First-principles data

| compound | symmetry | method | remark | highest phonon wavenumber at q = 0 (without LO–TO splitting) [cm⁻¹] |
|---|---|---|---|---|
| HfZr4 | Immm | DFT-PBEsol | without LO-TO splitting | 170 |
| ScTaAl4 | F-43m | vdW-DF-cx | without LO-TO splitting | 531 |